Simulation summary

We ran r2SCAN+rVV10 on BiAlRuTe5 in Pnma and found that its cell volume V (Z = 4) is 1003 Å³.
When MoPt in Pmma is calculated with PET-OMAD-S (machine-learned potential), the cell volume V is 59.43 Å³ and the number of atoms in the cell is 4.